tetragonal YZrGa₄ (space group No. 119) | r2SCAN | volume of the unit cell (Z = 2) 232.1 Å³
orthorhombic Gd₂B₃ (space group No. 63) | r2SCAN | cell volume V (Z = 4) 292.4 Å³